Computed values

Formula  Symmetry  Theory  Calculated band gap Eg [eV]
AgCu₃S₈  R3̄  HSE06  0.00